First-principles data

Formula, Symmetry, Theory, Result
AuVO4, Cc, r2SCAN+rVV10, unit cell volume 359.3 Å³; number of atoms in the cell 24; volume per atom 14.97 Å³
tetragonal Zn2InSb2, I4/mmm, HSEsol+SOC, unit cell volume 243.0 Å³; number of formula units Z 2
hexagonal HfVGaC, P-6m2, GGA-PBE, unit cell volume (8 atoms) 113.4 Å³
WMoN2, Pmm2, rev-vdW-DF2, unit cell volume 40.77 Å³; number of formula units Z 1; volume per atom 10.19 Å³
SrZn2As2, P-3m1, r²SCAN, unit cell volume (Z = 1) 112.2 Å³
Ta3Pt5, Cmmm, r²SCAN, unit cell volume 255.9 Å³; number of formula units Z 2
trigonal In3GaN3Sb, P3m1, rev-vdW-DF2, unit cell volume (Z = 1) 148.7 Å³
P-gold monobromide, -, PBE+D3(BJ), unit cell volume (Z = 4) 217.7 Å³
matlockite-type lanthanum oxychloride, -, r2SCANh, unit cell volume (6 atoms) 117.5 Å³
monoclinic CaGa4O7, C2/c, r²SCAN, unit cell volume (Z = 4) 655.6 Å³; volume per atom 13.66 Å³
trigonal Al8NAs4Sb3, P3m1, PET-OMat-S (machine-learned potential), unit cell volume 386.2 Å³; number of formula units Z 1
trigonal Cd3ZnSe4, P3m1, PET-OMat-S (machine-learned potential), unit cell volume 226.5 Å³; number of atoms in the cell 8; volume per atom 28.31 Å³